Simulation summary

We ran HSE06+D3 on Kr (krypton) [P63/mmc, no. 194] (uniaxially strained by +2% along [1-100]) and found that its lowest zone-center optical phonon frequency (negative if imaginary) is 17.17 cm⁻¹.